Computed values

| crystal | space group | theory | result |
|---|---|---|---|
| RbScF4 | P4/mbm | r2SCAN+rVV10 | volume of the unit cell (12 atoms) 197.6 Å³ |
| InSbS3 | C2/m | LDA | unit cell volume 459.7 Å³; number of atoms in the cell 20 |
| Ca2Mg4AsBi3 | No. 156 | r2SCAN | unit cell volume 283.0 Å³; number of formula units Z 1 |
| CrWO4 | No. 65 | r2SCAN+U | unit-cell volume (24 atoms) 256.1 Å³ |
| VTa2W3 | No. 123 | r2SCAN+SOC | conventional cell volume 96.24 Å³; number of atoms in the cell 6 |
| BC8 elemental silicon | - | PBEsol | unit cell volume (16 atoms) 287.7 Å³ |
| In4NAs2Bi | No. 82 | r2SCAN+SOC | cell volume (Z = 2) 425.9 Å³ |
| Sc7Sb2Te2 | No. 44 | r2SCAN+rVV10 | unit-cell volume 519.9 Å³; number of formula units Z 2; volume per atom 23.63 Å³ |
| Nb2NiAl3 | R-3m | LDA | cell volume (hexagonal axes, 18 atoms) 257.1 Å³ |
| Ag2ZnSiO4 | I-4 | r2SCAN+rVV10 | cell volume V (Z = 2) 203.8 Å³ |
| calcium hexafluoroplatinate(IV) | No. 12 | r2SCAN | volume of the conventional unit cell (16 atoms) 261.0 Å³; volume per atom 16.31 Å³ |
| LiPt2Be | No. 187 | r2SCAN | unit cell volume 52.12 Å³; number of formula units Z 1 |
| KB2C4N2 | No. 187 | r2SCAN | cell volume 306.2 Å³; number of atoms in the cell 18 |
| TaAlC2 | No. 123 | HISS+SOC | unit cell volume 41.13 Å³; number of atoms in the cell 4 |
| dhcp cobalt metal | No. 194 | r2SCAN | unit cell volume (4 atoms) 42.72 Å³ |
| SnSiSe4 | No. 112 | r2SCAN+rVV10 | unit cell volume 332.8 Å³; number of formula units Z 2 |